Calculated properties

r2SCAN+rVV10 gives La₂Pt₂Te (No. 127) a ⟨q_Bader⟩(La) of 1.60 e, a ⟨q_Bader⟩(Pt) of -1.24 e and a ⟨q_Bader⟩(Te) of -0.73 e.

r2SCAN+rVV10 predicts that K₄Ge(P₂S₆)₂ (No. 15) has a ⟨q_Bader⟩(K) of 0.85 e, a ⟨q_Bader⟩(Ge) of 1.39 e, a ⟨q_Bader⟩(P) of 1.46 e and a ⟨q_Bader⟩(S) of -0.89 e.

r2SCAN gives PaRu₃H (No. 221) a ⟨q_Bader⟩(Pa) of 1.47 e, a ⟨q_Bader⟩(Ru) of -0.43 e and a ⟨q_Bader⟩(H) of -0.19 e.

r2SCAN gives Pd8Cu2In (C2/m) a ⟨q_Bader⟩(Pd) of -0.18 e, a ⟨q_Bader⟩(Cu) of 0.27 e and a ⟨q_Bader⟩(In) of 0.88 e.

r2SCAN+rVV10 predicts that InTa₄Te₈ (No. 216) has a ⟨q_Bader⟩(In) of 0.75 e, a ⟨q_Bader⟩(Ta) of 1.20 e and a ⟨q_Bader⟩(Te) of -0.70 e.

r2SCAN predicts that Ge4Se3S (Pmn21) has a ⟨q_Bader⟩(Ge) of 0.74 e, a ⟨q_Bader⟩(Se) of -0.70 e and a ⟨q_Bader⟩(S) of -0.87 e.

r2SCAN gives TlThF₅ (No. 14) a ⟨q_Bader⟩(Tl) of 0.90 e, a ⟨q_Bader⟩(Th) of 3.05 e and a ⟨q_Bader⟩(F) of -0.79 e.

r2SCAN gives YGa₂Sb (No. 123) a ⟨q_Bader⟩(Y) of 1.58 e, a ⟨q_Bader⟩(Ga) of -0.37 e and a ⟨q_Bader⟩(Sb) of -0.84 e.

r2SCAN+rVV10 predicts that Al2Se2IBr (Cm) has a ⟨q_Bader⟩(Al) of 2.24 e, a ⟨q_Bader⟩(Se) of -1.48 e, a ⟨q_Bader⟩(I) of -0.72 e and a ⟨q_Bader⟩(Br) of -0.79 e.

r2SCAN predicts that RaPbZrTiO₆ (No. 99) has a ⟨q_Bader⟩(Ra) of 1.63 e, a ⟨q_Bader⟩(Pb) of 1.38 e, a ⟨q_Bader⟩(Zr) of 2.60 e, a ⟨q_Bader⟩(Ti) of 2.31 e and a ⟨q_Bader⟩(O) of -1.32 e.

r2SCAN gives MgZrNiCu (F-43m) a ⟨q_Bader⟩(Mg) of 1.56 e, a ⟨q_Bader⟩(Zr) of 1.39 e, a ⟨q_Bader⟩(Ni) of -1.60 e and a ⟨q_Bader⟩(Cu) of -1.35 e.

r2SCAN predicts that Rb₃KCu₂F₉ (No. 164) has a ⟨q_Bader⟩(Rb) of 0.91 e, a ⟨q_Bader⟩(K) of 0.88 e, a ⟨q_Bader⟩(Cu) of 1.58 e and a ⟨q_Bader⟩(F) of -0.75 e.

r2SCAN+U predicts that CsAcCoO4 (P21/m) has a ⟨q_Bader⟩(Cs) of 0.87 e, a ⟨q_Bader⟩(Co) of 1.64 e, a ⟨q_Bader⟩(Ac) of 2.29 e and a ⟨q_Bader⟩(O) of -1.20 e.

r2SCAN+rVV10 gives SiC3H9Cl (P21/m) a ⟨q_Bader⟩(Si) of 2.93 e, a ⟨q_Bader⟩(C) of -0.82 e, a ⟨q_Bader⟩(H) of 0.04 e and a ⟨q_Bader⟩(Cl) of -0.80 e.

r2SCAN gives Sr₂Cd(BO₃)₂ (No. 12) a ⟨q_Bader⟩(Sr) of 1.65 e, a ⟨q_Bader⟩(Cd) of 1.36 e, a ⟨q_Bader⟩(B) of 2.39 e and a ⟨q_Bader⟩(O) of -1.57 e.

r2SCAN+U predicts that Cu₃AuF₈ (No. 2) has a ⟨q_Bader⟩(Cu) of 1.43 e, a ⟨q_Bader⟩(Au) of 1.24 e and a ⟨q_Bader⟩(F) of -0.69 e.